Calculations on EuMnFeCmO6 (F-43m) with r²SCAN+U yield a total magnetization of 8 μB per formula unit, a volume magnetization μ0M of 0.83 T and a Fermi-level spin polarization of -84 %.
Calculations on CrAmCmHfO6 (F-43m) with r²SCAN+U yield a total magnetization of 3 μB per formula unit and a volume magnetization μ0M of 0.28 T.
With r2SCAN meta-GGA, we obtain for Ba2Ag5CmS6 (C2/m) a total magnetization of 0.00 μB per formula unit.
Calculations on Mn3Cm2Sb3O14 (C2/m) with r²SCAN+U yield a total magnetization of 8 μB per formula unit and a volume magnetization μ0M of 0.34 T.